Simulation summary

crystal	space group	case	theory	result
orthorhombic zinc silicon nitride	Pna2_1	-	G0W0 with spin-orbit coupling	computed VBM–CBM gap 5.23 eV
C5H11GdO8	P2_1/m	-	r²SCAN+rVV10	effective mass of holes in the b direction 4.0 mₑ; hole effective mass m_h* at 6° from the (100) normal 32 mₑ
intermetallic Pd3In8Ga	Pm-3m	-	DFT-r2SCAN	average Bader volume of Pd 22.2 Å³; average Bader volume of In 22.5 Å³; average Bader volume of Ga 21.1 Å³
intermetallic Ir2Cu2Ni	R-3m	on the lattice of Ir2Cu2Pd	DFT-r2SCAN	lowest zone-center optical phonon frequency (negative if imaginary) 60.58 cm-1